Computed values

When NaMg2GaTe4 (space group Pmn21) is calculated with the study of doping limits (r²SCAN+rVV10, against HSE06's band edges), the E$_F$ − E$_V$ at the p-type doping limit is 0.89 eV, the n-type dopability limit below the conduction-band minimum (CBM) is 1.05 eV and the doping limit (lesser of n-type and p-type) is 0.89 eV.

When orthorhombic ordered SnSe$_{0.5}$S$_{0.5}$ (space group Pmn2$_1$) is calculated with the study of doping limits (r²SCAN+rVV10, against HSE06's band edges), the E$_F$ − E$_V$ at the p-type doping limit is -0.42 eV and the n-type dopability limit below the conduction-band minimum (CBM) is -0.01 eV.

We ran the study of doping limits (r²SCAN, against HSE06's band edges) on tetragonal InPS$_4$ (space group I$\bar{4}$) and found that its E$_F$ − E$_V$ at the p-type doping limit is 0.42 eV.

We ran the study of doping limits (r²SCAN+rVV10, against HSE06's band edges) on tetragonal Ca$_3$Sn$_2$Se$_5$ (space group I4/mmm) and found that its E$_F$ − E$_V$ at the p-type doping limit is -1.40 eV and its n-type dopability limit below the conduction-band minimum (CBM) is 0.35 eV.

We ran the study of doping limits (r²SCAN+rVV10, against HSE06's band edges) on cubic cesium potassium antimonide and found that its E$_F$ − E$_V$ at the p-type doping limit is -0.43 eV and its n-type dopability limit below the conduction-band minimum (CBM) is 0.59 eV.

We ran the study of doping limits (r²SCAN, against HSE06's band edges) on trigonal NiPt$_2$P$_6$ (space group P$\bar{3}$) and found that its E$_F$ − E$_V$ at the p-type doping limit is -0.51 eV.